formula & space group & functional & result \\
\hline
CaMnTiP$_{3}$O$_{12}$ & No. 9 & r2SCAN+U & E_above_hull 15 meV atom⁻¹; mass density 3.09 g/cc \\
BeLiCsCl$_{4}$ & No. 11 & r2SCAN+rVV10 & E_above_hull 18 meV atom⁻¹; cohesive energy E$_{c}$ 3.70 eV atom⁻¹; mass density 2.85 g/cc \\
PuMn$_{3}$Ba$_{4}$O$_{12}$ & No. 12 & r2SCAN+U & E_above_hull 0.0 meV atom⁻¹; mass density 6.83 g/cc \\
MoO$_{8}$P$_{2}$ & No. 12 & r2SCAN+rVV10 & E_above_hull 0.0 meV atom⁻¹; cohesive energy E$_{c}$ 5.47 eV atom⁻¹; mass density 3.60 g/cc \\